DFT results

Sc5CS4 (space group I4/m, no. 87) by r2SCAN → net magnetic moment 0.00 μB per formula unit
NiPt8Fe7 (space group Cmmm, no. 65) by PBEsol (remark: another spin order may be lower) → net magnetic moment 23.34 μB per formula unit